First-principles data

Q: What does DFT-r2SCAN give for Sc4Co3Ru (P4/mmm)?
A: The total spin moment per formula unit is 0.00 μB.

Task: estimate the r2SCAN+rVV10 result for Cs2MnI4 (I-42m, no. 121) (remark: the magnetic order is undecided).
Answer: total spin moment per formula unit 5.00 μB

Task: estimate the DFT-PBE result for FeCoPdNi (Pmmm, no. 47) (remark: another spin order may be lower).
Answer: total spin moment per formula unit 5.61 μB

Q: What does DFT-PBE give for FeNiO2 (Fd-3m, no. 227) (remark: not the ground state)?
A: The total spin moment per formula unit is 4.23 μB.